Crystal	Space group	Case	Theory	Lattice thermal conductivity along c at 300 K by the Boltzmann equation in PBEsol [W/(m K)]
ordered Hg₀.₅Cd₀.₅S	Pna2₁	temperature: 300	DFT-PBEsol	1.41
Li2CaGeO4	I-42m	temperature: 300, grain: 20	DFT-PBEsol	4.82